DFT results

Compound	Symmetry	System	Method	Remark	Result
alpha-quartz-type BAsO₄	-	N incorporated on the O sublattice (N_{O}), 6c position, (x, y, z) = (0.13, 0.72, 0.29), growth chemical potentials minimizing the defect's E_form	r2SCAN with HSE06 band edges	-	formation energy for EF in the middle of the band gap 4.23 eV
Mg₆AuIn	P4/mmm	-	r2SCAN	-	perceptual lightness L* 92; a* value -1; yellowness (b*) 0.00; chroma (C*ab) 1
Hf₂TaS₄Te₂	P3m1	Se incorporated on the Te sublattice (Se_{Te}) (next to 3 Ta), substituted fraction x = 1/8	rVV10	-	substitution energy -0.67 eV
KNa₂PuI₆	R3	-	r2SCAN+rVV10	-	formation energy from the elements -1.47 eV per atom
HfPdAg	P4/nmm	-	r2SCAN	-	volume 17.7 Å3/atom
MgScIrNi	F-43m	Fe incorporated on the Ir sublattice (Fe_{Ir}), substituted fraction x = 1/8	HSE06	-	density of states within about 0.4 eV of the Fermi energy 0.303 states/eV per atom
MnFeIn2O6	P31m	-	r2SCAN+U	the magnetic order is undecided	net magnetic moment μ 0.03 μB/atom
Y₄Rh₂IrCu	P4/mmm	-	r2SCAN	-	Y 4d partial density of states at the Fermi level per eV per Y atom 0.45; Rh 4d partial density of states at the Fermi level per eV per Rh atom 0.44; Ir 5d partial density of states at the Fermi level per eV per Ir atom 0.50; Cu 3d partial density of states at the Fermi level per eV per Cu atom 0.11
ScBi₂Se₃SCl	Cm	-	PBEsol	-	density 6.562 g/cm3; average nearest-neighbor distance ⟨dNN⟩ 2.737 Å; a-axis length 12.48 Å; b 3.917 Å; c lattice constant 8.792 Å; interaxial angle β in the conventional cell 115.4 deg
Ca₂HfVO₆	C2/m	-	r2SCAN+U shifted to the HSE06 gap	-	index of refraction at 589 nm along a principal axis tilted 16° from b 2.12; n at 589 nm along the indicatrix axis 23° from the crystallographic c axis 2.13; n (λ = 589 nm, E at 53° to a) 2.23
Ba₄SrInAl₅	P-6m2	-	r2SCAN	-	shortest Al–Al distance 2.71 Å; first-neighbor distance r(Ba–Al) 3.51 Å; first-neighbor distance r(Sr–In) 3.51 Å
double-layer FeOCl	-	-	r2SCAN+rVV10	this method failed a lab check: normal stiffness	normal stiffness 41.4 GPa/nm
Ia-3 In2O3(110) on Pnma BaI2(101)	-	-	r2SCAN+rVV10	-	ideal work of separation (W_sep) 0.76 J/m^2; shortest distance across the interface 2.59 Å; dipole-induced potential shift at the interface -0.29 eV
Ta2VMo	Fm-3m	-	BEEF-vdW	-	elastic stiffness c44 56.64 GPa; Poisson's ratio (Voigt–Reuss–Hill average) 0.360; speed of sound (longitudinal, polycrystalline) 4.775 km/s; isotropic aggregate VS 2.236 km/s; θD from elastic constants 294.4 K
Lu₄Zr₃O₁₂	P1	(1-32) slab, outermost layer O, subsurface Lu₄Zr₃O₁₁, from the bulk band edges	r2SCAN	-	conduction band minimum below the vacuum level 1.17 eV
YCrTiO₆	Cc	-	r2SCAN+U	-	chromium site moment 0.94 Bohr magnetons
Cd5Zn3Se2Te6	R3m	neutral Zn vacancy (next to 3 Se and 1 Te), 48-atom cell	r2SCAN	-	average outward relaxation of the first-neighbor shell around the defect 0.084 Å; maximum host-atom displacement 0.462 Å
Nb₃La on amorphous Al₂O₃	-	-	r2SCAN with HSE06 band edges	a learned potential made the glass; doubtful	Schottky barrier height for holes 4.952 eV
ordered ZnSe₀.₅S₀.₅	P3m1	(11-20) slab, outermost layer Zn₂SeS, subsurface Zn₂SeS, from the bulk band edges	r2SCAN	-	surface ionization potential (IP) 5.92 eV
CaNi₆Sn₆	Immm	-	r2SCAN	-	3d orbital population per Ni atom (occupied states) 9.0; occupied Ni 3d band center relative to the Fermi level -1.90 eV; 5s orbital population per Sn atom (occupied states) 1.5; occupied Sn 5s band center relative to the Fermi level -7.91 eV; 5p orbital population per Sn atom (occupied states) 2.9; occupied Sn 5p band center relative to the Fermi level -3.81 eV
Cr2RhPt	I-4m2	-	r2SCAN	-	ρλ along the worst axis 21.2 ×10⁻¹⁶ Ω m²
CaPdSb	P-6m2	-	r2SCAN	-	interband imaginary permittivity ε″ at 0.5 eV 19; interband imaginary permittivity ε″ at 0.75 eV 15; interband imaginary permittivity ε″ at 1 eV 0.57; interband imaginary permittivity ε″ at 1.25 eV 0.19; interband imaginary permittivity ε″ at 1.5 eV 0.29; interband imaginary permittivity ε″ at 2 eV 4.3
KLuO₂	R-3m	-	r2SCAN	-	E_hull 0.0 meV atom⁻¹; cohesive energy (E_coh) 5.73 eV per atom; density 6.72 g/cm3
Fe2AgIn3	P4/mmm	-	optPBE-vdW	-	density of states within about 0.2 eV of the Fermi energy 0.973 states/eV per atom; near-EF spin polarization -64.03 %; maximum spin magnetic moment on a single atom 2.278 Bohr magnetons
Ti₂Co₂Cu	Immm	-	r2SCAN	-	lowest optical phonon frequency at Γ (imaginary shown as negative) 103.6 cm⁻¹
non-crystalline arsenic-antimony-selenium (28 at.% As, 36 at.% Sb and 36 at.% Se)	-	-	r2SCAN+rVV10	a learned potential made the glass	density 5.31 g/cm3
post-perovskite CaPtO₃	-	-	r2SCAN+D4	-	elastic stiffness c33 341 GPa; elastic stiffness c44 73.9 GPa; elastic stiffness c66 96.9 GPa
Sc₂Ni₂GeSi	P-6m2	keeping the Nd₂Ni₂GeSi lattice	PBEsol	-	average nearest-neighbor distance ⟨dNN⟩ 2.574 Å; mean distance d_avg of the 12 nearest atoms from the Sc site 3.058 Å
cubic Ti₃Sb	-	(100) slab, outermost layer half a plane of Ti, subsurface Ti₂Sb	r2SCAN	-	directionally averaged tensile surface stress 1.3 N/m
AlTaO₄	I4₁md	-	r2SCAN with HSE06 band edges	only lower bounds	p-type pinning energy E_pin(p) − E_VBM 1.62 eV; n-type Fermi-level limit below the conduction band edge 0.22 eV
Li2Cu2TeO6	C2/m	neutral Cu-on-Li antisite, 33-atom cell, from the pure elements	r2SCAN+D3(BJ)-ATM	doubtful: it includes the strain energy of another functional's geometry	formation energy 3.59 eV
YTiNi₂	P4/mmm	-	r2SCAN	-	G 44.9 GPa; elastic modulus (E) 120 GPa; transverse contraction ratio 0.33; density 6.58 g/cm3; bulk modulus of elasticity 120 GPa; universal elastic anisotropy (AU) 0.59